6H-Ba3Cr2WO9(10-12) surface (P63/mmc), outermost layer Ba (out of BaO2), subsurface a half-occupied layer of Ba, 2 O (out of BaO2), Cr, 2 O, O, Ba, Cr2W2O8, Ba, O, 2 O, Cr and BaO2 by r2SCAN+U → position of filled surface states above the valence band edge 0.19 eV, surface LUMO depth below the bulk conduction band minimum 0.62 eV, mean tensile surface stress (τ_11 + τ_22)/2 0.0 N/m